First-principles data

1. rhombohedral ordered Mg0.75Zn0.25S0.25Te0.75 (R3m): PET-OMAD-S (machine-learned potential) frequency of the lowest Γ-point optical mode (negative values denote imaginary frequencies) 52.10 cm-1
2. tetragonal Sn2Ga4PtSr2 (I4/mmm), 119Sn Mössbauer effect: r2SCAN meta-GGA Sn Mössbauer isomer shift with respect to CaSnO3 or SnO2 2.10 mm/s, tin quadrupole splitting Δ -0.10 mm/s, zz component of the Sn electric-field-gradient tensor in its principal axis system 1.15 ×10²¹ V/m², ηQ(Sn) 0.00
3. NaCuO2 (Amm2), (001) surface: r²SCAN+U (remark: may be polar) E_surf 0.48 J m-2
4. monoclinic HgZnMgO3 (P2/m), under uniaxial strain of +2% in the [001] direction: r2SCAN meta-GGA (remark: without LO-TO splitting) ω_max(Γ) 677 cm-1
5. cubic Al2CoZr3C (Fd-3m): r2SCAN meta-GGA modulus of elasticity in shear 105 GPa, Young's modulus of elasticity 259 GPa, Poisson's ratio ν 0.23, density 6.00 g cm⁻³, bulk modulus 160 GPa, elastic anisotropy (universal index) 0.00
6. monoclinic VCr2S4 (Cm): r²SCAN shifted to the HSE06 gap n∞ 3.73, high-frequency relative permittivity 13.9, 589 nm refractive index 2.85, static electronic birefringence 0.278, birefringence (λ = 589 nm) 0.456, direct absorption onset at α = 1 μm⁻¹ 1.21 eV
7. KLi2AsSe4 (I-42m): r²SCAN+rVV10 shifted to the HSE06 gap n∞ 2.29, high-frequency relative permittivity 5.25, 589 nm refractive index 2.47, static electronic birefringence 0.070, birefringence (λ = 589 nm) 0.087, direct absorption onset at α = 1 μm⁻¹ 2.70 eV
8. monoclinic Bi2Mo3O12 (dibismuth trimolybdenum dodecaoxide) (P21/c), molybdenum monovacancy, 4e position (0.26, 0.13, 0.8), grown under conditions most conducive to this defect: r²SCAN with HSE06 band edges E_f(q = +1, EF = E_VBM) 5.10 eV, E_f(q = -1, EF = E_VBM) 7.40 eV, E_f(q = -2, EF = E_VBM) 8.76 eV, E_f(q = -3, EF = E_VBM) 11.37 eV
9. monoclinic Al7BN8 (Cm), CB electrons: r²SCAN+SOC maximum power factor per unit relaxation time (PF/τ) at room temperature 2.9 ×10¹⁰ W/(m K² s), maximum power factor per unit relaxation time (PF/τ) at 600 K 8.1 ×10¹⁰ W/(m K² s), maximum power factor per unit relaxation time (PF/τ) at 900 K 16 ×10¹⁰ W/(m K² s)
10. orthorhombic RuLuGe (Pnma): r2SCAN meta-GGA R(450 nm) 45 %, R(550 nm) 48 %, R(633 nm) 49 %, R(650 nm) 50 %
11. cubic LuSr2PO6 (Fm-3m): GGA-PBEsol average volume per atom 11.6 Å^3/atom
12. tetragonal Cd4LaSr3 (P4/mmm): r2SCAN meta-GGA resistivity–mean free path product along the worst axis 30.5 ×10⁻¹⁶ Ω m², spin polarization of the current -9 %
13. a-Si0.5Mg0.31Ti0.1Y0.09O0.96N0.45: r2SCAN meta-GGA (remark: a learned potential made the glass) ΔEf -2.394 eV per atom
14. monoclinic Ca3K2Cl8 (C2/m): r²SCAN+rVV10 energy above the convex hull 31 meV per atom, cohesive energy of the solid 4.11 eV per atom, density 2.00 g cm⁻³
15. CaZn2(OH)6·2H2O (P21/c): r2SCAN meta-GGA static relative permittivity 5.9
16. tetragonal Sn2Zn2Sr (I4/mmm): r2SCAN meta-GGA Zn–Zn nearest-neighbor distance 2.42 Å, minimum zinc–tin bond distance d_min 2.83 Å, minimum strontium–zinc bond distance d_min 3.47 Å
17. monoclinic VSiO3 (C2/c): r²SCAN+U specific heat at constant volume at 298 K 0.644 J/(g K)
18. tetragonal ordered CaHf0.5Ti0.5O3 (I4/m): WC (remark: doubtful: it includes the strain energy of another functional's geometry) formation energy -3.28 eV per atom
19. La2YScO6 (P-6m2), -1% uniaxial strain along [0001]: HSE06 hybrid DFT average volume per atom 19.4 Å^3/atom
20. NiAs-type MnSb (P63/mmc), (10-12) surface: r2SCAN meta-GGA E_vac − EF 4.38 eV
21. orthorhombic CdGdCsSe3 (Cmcm): r2SCAN meta-GGA calculated Eg 2.31 eV; vs expt.: band gap 2.6 eV (single crystal, (010) face)
22. Pb5C3Ge2 (I-4m2): DFT-LDA (remark: doubtful) density of states within about 0.2 eV of the Fermi energy 0.158 states/eV per atom
23. monoclinic Y4SiSeS2 (P2/m): optB88-vdW (remark: doubtful: it includes the strain energy of another functional's geometry) formation energy -1.88 eV per atom
24. LaAg4Al (Cmmm): r2SCAN meta-GGA ωp 4.79 eV, root mean square (RMS) electron velocity on the Fermi surface 6.38 ×10⁵ m/s, ρ·λ 14.4 ×10⁻¹⁶ Ω m², ωp,min 4.11 eV, highest plasma frequency ωp in any direction 5.22 eV, ρλ product along the best axis 12.1 ×10⁻¹⁶ Ω m²
25. La3InS6 (P21212), at 300 K: r2SCAN meta-GGA median vg of heat-carrying phonons along the direction of lowest κ 1.4 km s⁻¹, median lifetime of heat-carrying phonons along the direction of lowest thermal conductivity 17 ps
26. orthorhombic CuBSe2 (Pna21): r2SCAN meta-GGA Raman shift of the strongest line 237 cm-1, area percentage of the strongest Raman peak 12, Raman efficiency (strongest line) 360 ×10⁻⁹ per cm per sr, total Raman scattering efficiency S 3100 ×10⁻⁹ per cm per sr, average electronic permittivity εel 8.64
27. monoclinic Al2NiTeO6 (C2/c): r²SCAN+U modulus of elasticity in shear 61.3 GPa, Young's modulus of elasticity 157 GPa, Poisson's ratio ν 0.28, density 4.89 g cm⁻³, bulk modulus 119 GPa, elastic anisotropy (universal index) 0.68
28. monoclinic SnHgLi2SeTe3 (Cm), under uniaxial strain of +0.8% in the [010] direction: GGA-PBEsol average volume per atom 30.2 Å^3/atom
29. monoclinic K2H4TeO6 (C2/c): r²SCAN+rVV10 shifted to the HSE06 gap refractive index nb at 589 nm 1.59, refractive index at 589 nm in a direction 18° from the a axis 1.60, refractive index at 589 nm at 13° to the c axis 1.62
30. rhombohedral Ba6H8S (R-3): r2SCAN meta-GGA zz component of the Ba electric-field-gradient tensor in its principal axis system -9.08 ×10²¹ V/m², ηQ(Ba) 0.59, size of the Ba NMR quadrupolar coupling CQ 51.8 MHz, maximum barium nuclear quadrupole resonance (NQR) frequency 27.4 MHz, zz component of the S electric-field-gradient tensor in its principal axis system -1.23 ×10²¹ V/m², ηQ(S) 0.00
31. orthorhombic PbCaSr (Pnma), at T = 300 K: r2SCAN meta-GGA 50% quantile of the κL-weighted phonon frequency distribution for a 100 nm grain size 40 cm-1, 90% quantile of the κL-weighted phonon frequency distribution for a 100 nm grain size 69 cm-1
32. monoclinic URb2S3 (C2/m): r²SCAN+rVV10 energy above the convex hull 5 meV per atom, cohesive energy of the solid 4.52 eV per atom, density 4.73 g cm⁻³, energy of formation including the spin-orbit interaction -1.702 eV per atom